With DFT-PBE, we obtain for GaAs (gallium monoarsenide) (at a pressure of 2 GPa) a theoretical lowest direct bandgap of 0.693 eV. Measurements on GaAs (zincblende, F-43m) at ambient pressure find a band gap of 1.42 eV (298 K).
With DFT-r2SCAN, we obtain for Zr₆Cu₁₆Al₇ in Fm3̄m a theoretical band gap E_g of 0.0 eV.
With PET-OMAD-S (machine-learned potential), we obtain for half-Heusler LuNiSb an isotropic shear modulus μ (Hill approximation) of 54.34 GPa, a polycrystalline Young's modulus (Hill) of 139.4 GPa, a C11 of 205.3 GPa, a C12 of 57.96 GPa, a C44 of 44.24 GPa and a Poisson's ratio from the Hill-averaged bulk and shear moduli of 0.283.
With DFT-PBE, we obtain for HfZr₂N₃ in P3̄m1 (+1% [112̄0] uniaxial strain, lateral dimensions fixed) a DOS near E_F (about ±0.4 eV) of 0.268 states/eV per atom, a strain energy per atom of 1.703 meV per atom and a uniaxial stress (+ tensile, − compressive) of 4.719 GPa.